DFT results

Compound & Symmetry & Case & Method & Remark & Result \\
\hline
K2ThCl6 & #14 & - & r2SCAN+rVV10 & - & E_hull 49 meV/atom; E_coh 4.25 eV/atom; D_calc 3.09 g/cm^3; formation energy with SOC -2.463 eV/atom \\
CoPdNi2 & #187 & zinc at the palladium position, substituted fraction x = 1/9 & r2SCAN & doubtful & total spin magnetic moment of the cell 33.7 μ_B \\
Bi2TeS2 & #160 & iron at the bismuth position, Wyckoff position 3a (0, 0, 0) & r2SCAN+rVV10 with HSE06 band edges & - & zero-phonon line energy E_ZPL for capture of a hole by the defect with charge -1 0.88 eV; Franck-Condon shift d_FC for capture of a hole by a center of charge -1 0.17 eV; mean phonon energy ħω for hole capture at q = -1 21 meV; lower-bound estimate of the Huang–Rhys parameter S for hole trapping in charge state -1 8.3; classical energy barrier for hole capture by multiphonon emission at charge -1 0.74 eV; E_em (radiative h⁺ capture, initial charge -1) 0.71 eV \\
zirconium tungstate & #12 & - & r2SCAN & - & highest zone-centre vibrational frequency including the LO shift 1024 1/cm \\
C14H7N3O6 & #13 & - & HSE06 & - & calculated E_g^dir 3.33 eV; calculated E_g (with SOC) 3.14 eV \\
MgGeO3 & R32 & - & rigid-ion Morse (force field) & - & softest optical mode frequency at q = 0 (negative if unstable) 188.5 1/cm \\
Ba2Cu2Cd2Te5 & #1 & P1 site ordering, fraction of unlike pairs = 56% & r2SCAN & doubtful: it includes the strain energy of another functional's geometry & energy relative to the C2/m ordering 29.00 meV/atom \\
CaCr6Ge6 & #38 & - & r2SCAN & - & fractional change in magnetic moment per fractional change in volume 1.26; modulus of hydrostatic compression 81.7 GPa \\
K3Re2NCl10 & #139 & - & r2SCAN+rVV10 & - & net magnetic moment μ 0.0 μB per atom \\
Li4ZrTiO6 & #5 & - & r2SCAN & - & absolute value of eQV_zz/h at the titanium nucleus 2.86 MHz; max. NQR freq. (Ti) 0.607 MHz \\
Co2Fe0.75Mn0.25Al & #225 & random alloy & r2SCAN & - & average sphere-integrated spin moment magnitude per Co atom 1.21 μ_B; average sphere-integrated spin moment magnitude per Fe atom 2.90 μ_B; average sphere-integrated spin moment magnitude per Mn atom 3.08 μ_B; average sphere-integrated spin moment magnitude per Al atom 0.10 μ_B \\
Li2Cu2TeO6(001) & #12 & terminated by half a plane of Li over 2 O, pattern: 1 of 2 that end so & r2SCAN & - & γ_surf 0.6 J m⁻² \\
Ba7MnNb4V4O24 & C2 & - & HSE06 & - & net magnetic moment μ 0.0 μB per atom \\
Nb3Rh2Ir3 & #47 & - & r2SCAN & - & C11 463 GPa; C12 211 GPa; C13 190 GPa; C22 398 GPa; C23 226 GPa; C33 391 GPa \\
TlCuCd2Sb2S6 & I-42m & - & r2SCAN & - & formation energy from the elements -0.5 eV/atom \\
Ba6RhSb2 & #189 & - & r2SCAN+rVV10 & - & electric field gradient asymmetry η at the rhodium nucleus 0.00; EFG tensor eigenvalue V_zz for Sb -2.35 ×10²¹ V/m²; electric field gradient asymmetry η at the antimony nucleus 0.00; absolute value of eQV_zz/h at the antimony nucleus 30.9 MHz; max. NQR freq. (Sb) 9.27 MHz \\
Lu(SeO3)F & #11 & holes & HSE06 + spin-orbit coupling & - & S at carrier concentration 1e+18 cm⁻³ and T = 600 K 755 μV K⁻¹; S at carrier concentration 1e+19 cm⁻³ and T = 600 K 557 μV K⁻¹; S at carrier concentration 1e+20 cm⁻³ and T = 600 K 359 μV K⁻¹; S at carrier concentration 1e+21 cm⁻³ and T = 600 K 164 μV K⁻¹ \\
zinc-blende GaAs & F-43m & In on Ga's site next to Se on As's site & HSE06 & - & binding energy for p-type limit, E_F = E_v (positive means attraction) 0.09 eV; binding energy for E_F = E_v + E_g/2 (positive means attraction) 0.09 eV; binding energy for n-type limit, E_F = E_c (positive means attraction) 0.09 eV; binding energy for neutral pair from neutral constituents (positive means attraction) 0.09 eV \\
MnTaTe4 & P-3m1 & - & HSE06 & - & calculated band gap 0.0 eV \\
MgTiCu4Al2 & #123 & - & r2SCAN & - & average Bader charge of Mg 1.60 e; average Bader charge of Ti 1.34 e; average Bader charge of Cu -1.28 e; average Bader charge of Al 1.09 e \\
Hf4VIr3 & #139 & - & r2SCAN & - & unscreened plasma energy of the conduction electrons 3.82 eV; smallest principal value of unscreened ħω_p 2.72 eV; position of the lowest plasmon resonance 15.87 eV; α_s (opaque sample) 41 %; T_vis of a 10 nm film 19 %; hyperbolic bandwidth 0.00 eV \\
HfZr2TiO8 & #21 & -3% biaxial strain parallel to (010) & PBEsol & - & softest optical mode frequency at q = 0 (negative if unstable) -49.53 1/cm; mean high-frequency relative permittivity 4.815; mean long-wavelength refractive index 2.194 \\
RbHoCdSe3 & #63 & - & r2SCAN+rVV10 & - & formation energy from the elements -1.6 eV/atom \\
PbCrO(BO3) & Pnma & - & r2SCAN+U shifted to the HSE06 gap & - & refractive index n_a at 589 nm 2.06; refractive index along the b axis at 589 nm 2.22; n (E ∥ c, λ = 589 nm) 2.18 \\